Simulation summary

| compound | space group | functional | result |
|---|---|---|---|
| C<sub>22</sub>H<sub>25</sub>NO<sub>5</sub>S | P1 | r²SCAN+rVV10 | volume of the unit cell (Z = 1) 493.6 Å³ |
| LiScO2 | I41/amd | GGA-PBEsol | volume of the unit cell 160.7 Å³; number of atoms in the cell 16; volume per atom 10.04 Å³ |
| Pb4Se3Te | R3m | PET-MAD-S 1.6 (machine-learned potential) | volume of the unit cell (hexagonal axes) 975.5 Å³; number of formula units Z 3 |
| Mg<sub>2</sub>O<sub>6</sub>TiZr | P4/mmm | GGA-PBEsol | volume of the unit cell (10 atoms) 123.4 Å³ |
| LaSnAgN | Cmcm | SevenNet-l3i5 (machine-learned potential) | volume of the unit cell (16 atoms) 333.2 Å³ |
| AsBa<sub>2</sub>Ca<sub>2</sub> | C2/m | r2SCAN meta-GGA | volume of the unit cell 929.0 Å³; number of formula units Z 4 |
| Al<sub>4</sub>As<sub>3</sub>GaN<sub>2</sub> | I-4m2 | HSE06 hybrid DFT | volume of the unit cell (20 atoms) 336.5 Å³ |
| B3 magnesium telluride | - | TM | volume of the unit cell 265.1 Å³; number of atoms in the cell 8 |
| Au2PdIn | Pmmm | rev-vdW-DF2 | volume of the unit cell (Z = 1) 70.19 Å³ |
| δ-Sb<sub>2</sub>Te | - | r²SCAN+rVV10 | volume of the unit cell 286.1 Å³; number of formula units Z 3 |
| AgCoMg<sub>2</sub>Zn<sub>2</sub> | C2/m | r²SCAN+rVV10 | volume of the unit cell 185.6 Å³; number of formula units Z 2; volume per atom 15.46 Å³ |
| chalcopyrite magnesium silicon arsenide | - | PET-MAD-S 1.6 (machine-learned potential) | volume of the unit cell (16 atoms) 375.4 Å³ |